With r2SCAN meta-GGA, we obtain for alpha-germanium selenide (Pnma) (temperature: 300, carriers: holes, doping: 19) a share of polar phonons in the pure crystal's scattering of holes at 300 K of 90 % and a rate at which polar phonons scatter holes in the pure crystal at 300 K of 52.3 per ps.